First-principles data

Formula & Space group & System & Theory & Result \\
\hline
orthorhombic NbAu & Pmma, no. 51 & - & PET-OMat-S (machine-learned potential) & lowest zone-center optical phonon frequency (negative if imaginary) 83.42 1/cm \\
HgSc2Se2Te2 & C2 & - & DFT (r2SCAN) & lowest zone-center optical phonon frequency (negative if imaginary) 23.99 1/cm; relative permittivity ε$_{r}$ (electronic contribution, averaged over directions) 7.074; long-wavelength index of refraction (isotropic average) 2.660 \\
TaCuZn2 & P4mm & - & hybrid DFT (HSE06) & lowest zone-center optical phonon frequency (negative if imaginary) 109.1 1/cm \\
hexagonal WN$_{2}$ (tungsten dinitride) & P$\bar{6}$m2, no. 187 & -2.4% biaxial strain in the (10-10) plane & DFT (PBEsol) & lowest zone-center optical phonon frequency (negative if imaginary) 585.6 1/cm; relative permittivity ε$_{r}$ (electronic contribution, averaged over directions) 13.25; long-wavelength index of refraction (isotropic average) 3.640 \\
2H-niobium diselenide & P6$_{3}$/mmc, no. 194 & +3% shear strain between [1-100] and [0001] & HSE06+D3(BJ) & lowest zone-center optical phonon frequency (negative if imaginary) 20.84 1/cm \\
rhombohedral C$_{5}$Sn$_{3}$ & R3m, no. 160 & - & SevenNet-l3i5 (machine-learned potential) & lowest zone-center optical phonon frequency (negative if imaginary) -440.5 1/cm \\
tetragonal Ca$_{4}$Pt$_{2}$FeNiN$_{2}$ & I4/mmm, no. 139 & +0.8% biaxial strain in the (001) plane & DFT (r2SCAN) & lowest zone-center optical phonon frequency (negative if imaginary) 33.43 1/cm \\
cubic BeZn$_{3}$S$_{4}$ & P$\bar{4}$3m, no. 215 & +1.6% uniaxial strain along [001] & DFT (PBEsol) & lowest zone-center optical phonon frequency (negative if imaginary) 93.31 1/cm; relative permittivity ε$_{r}$ (electronic contribution, averaged over directions) 5.889; long-wavelength index of refraction (isotropic average) 2.427; birefringence Δn (n$_{e}$ − n$_{o}$) 0.017 \\